Simulation summary

With DFT (r2SCAN), we obtain for scandium(III) carbonate (Sc2(CO3)3) [I213, no. 199] an energy spacing of the two uppermost valence bands of 0.00 eV.

Calculations on calcium scandium sulfide (CaSc2S4) [Pnma, no. 62] with DFT (r2SCAN) yield an energy spacing of the two uppermost valence bands of 0.12 eV.

Calculations on yttrium scandium nitride (Y5ScN6) [C2/m, no. 12] with DFT (r2SCAN) yield an energy spacing of the two uppermost valence bands of 0.00 eV.

With DFT (r2SCAN), we obtain for bismuth orthotantalate (BiTaO4) [Cm, no. 8] an energy spacing of the two uppermost valence bands of 0.37 eV.

Calculations on RbPbClF2 [Cmcm, no. 63] with DFT (r2SCAN) yield an energy spacing of the two uppermost valence bands of 0.00 eV.

Calculations on ScWN3 [R3c] with DFT (r2SCAN) yield an energy spacing of the two uppermost valence bands of 0.00 eV.

Calculations on MgHgSe2 [Pmn21] with r²SCAN+rVV10 yield an energy spacing of the two uppermost valence bands of 0.13 eV.

With DFT (r2SCAN), we obtain for sodium palladium platinum oxide (Na2PdPtO4) [P2/m, no. 10] an energy spacing of the two uppermost valence bands of 0.44 eV.

With r²SCAN+rVV10, we obtain for C11H16O6 [P21, no. 4] an energy spacing of the two uppermost valence bands of 0.03 eV.

Calculations on double perovskite lanthanum magnesium titanate with DFT (r2SCAN) yield an energy spacing of the two uppermost valence bands of 0.00 eV.

With r²SCAN+rVV10, we obtain for cesium rubidium cadmium chloride (Cs2RbCd2Cl7) [I4/mmm, no. 139] an energy spacing of the two uppermost valence bands of 0.00 eV.

With r²SCAN+rVV10, we obtain for Tl3NbSe2S2 [Fmm2, no. 42] an energy spacing of the two uppermost valence bands of 0.42 eV.

With DFT (r2SCAN), we obtain for CsKCaH4 [I4mm] an energy spacing of the two uppermost valence bands of 0.22 eV.

With r²SCAN+rVV10, we obtain for RuTe8Cl2 [C2/c, no. 15] an energy spacing of the two uppermost valence bands of 0.33 eV.

With DFT (r2SCAN), we obtain for barium aluminum tantalate (Ba2AlTaO6) [Fm-3m, no. 225] an energy spacing of the two uppermost valence bands of 0.00 eV.

With r²SCAN+rVV10, we obtain for Na3YBi2Se6 [C2/m] an energy spacing of the two uppermost valence bands of 0.46 eV.

Calculations on Cs3Na(CO3)2 [P-3m1, no. 164] with DFT (r2SCAN) yield an energy spacing of the two uppermost valence bands of 0.04 eV.

Calculations on YInTeO6 [P312] with DFT (r2SCAN) yield an energy spacing of the two uppermost valence bands of 0.00 eV.

With DFT (r2SCAN), we obtain for barium lead thorium oxide (Ba3Pb2ThO9) [P-3m1, no. 164] an energy spacing of the two uppermost valence bands of 0.57 eV.

With DFT (r2SCAN), we obtain for Bi2Pd(SeO3)4 [P21/c] an energy spacing of the two uppermost valence bands of 0.00 eV.

Calculations on Hg2BrCl [I4mm, no. 107] with r²SCAN+rVV10 yield an energy spacing of the two uppermost valence bands of 0.72 eV.

With DFT (r2SCAN), we obtain for La2MgO2Se2 [P-4m2, no. 115] an energy spacing of the two uppermost valence bands of 0.00 eV.

Calculations on Na3(CO3)Cl [R-3c, no. 167] with DFT (r2SCAN) yield an energy spacing of the two uppermost valence bands of 0.06 eV.

Calculations on potassium lithium arsenide (KLi2As) [Pmmn, no. 59] with DFT (r2SCAN) yield an energy spacing of the two uppermost valence bands of 0.43 eV.